## PbNiUO$_6$ (lead nickel uranium oxide) (P312)
DFT-HSE06 results
magnitude of the largest Ni magnetic moment within atomic spheres: 1.69 μ_B

## Li$_3$IrF$_7$ (lithium iridium fluoride) (Cm)
DFT-HSE06 results
magnitude of the largest Ir magnetic moment within atomic spheres: 0.53 μ_B

## KO$_3$ (potassium oxide) (I4/mcm)
DFT-HSE06 results
magnitude of the largest O magnetic moment within atomic spheres: 0.31 μ_B

## AgO$_8$S$_2$Ti (C2/m)
DFT-HSE06 results
magnitude of the largest Ti magnetic moment within atomic spheres: 0.72 μ_B

## Cs2KMoF6 (Fm-3m)
DFT-HSE06 results
magnitude of the largest Mo magnetic moment within atomic spheres: 1.74 μ_B

## Ca$_3$Cr$_2$O$_{18}$Se$_6$ (R-3c)
DFT-HSE06 results
magnitude of the largest Cr magnetic moment within atomic spheres: 2.48 μ_B

## Ni$_6$O$_{24}$P$_7$ (P2$_1$/m)
DFT-HSE06 results
magnitude of the largest Ni magnetic moment within atomic spheres: 1.82 μ_B
magnitude of the largest O magnetic moment within atomic spheres: 0.16 μ_B

## Mg2CdIO6 (R3)
DFT-HSE06 results
magnitude of the largest O magnetic moment within atomic spheres: 0.21 μ_B

## Ce$_3$ReN$_6$ (cerium rhenium nitride) (Cmc2$_1$)
DFT-HSE06 results
magnitude of the largest Ce magnetic moment within atomic spheres: 0.52 μ_B

## Mn2Sb2O7 (P3121)
DFT-HSE06 results
magnitude of the largest Mn magnetic moment within atomic spheres: 4.33 μ_B

## NaNiScF$_6$ (sodium nickel scandium fluoride) (P-31c)
DFT-HSE06 results
magnitude of the largest Ni magnetic moment within atomic spheres: 1.76 μ_B

## Se$_2$Te$_6$Ti$_5$ (C2/m)
DFT-HSE06 results
magnitude of the largest Ti magnetic moment within atomic spheres: 0.82 μ_B